| formula | space group | theory | avg. distance from N to its 4 NNs [Å] | avg. distance from As to its 4 NNs [Å] |
|---|---|---|---|---|
| monoclinic Al1 As3 Ga3 N1 | Pm, No. 6 | GGA-PBEsol | 2.060 | 2.433 |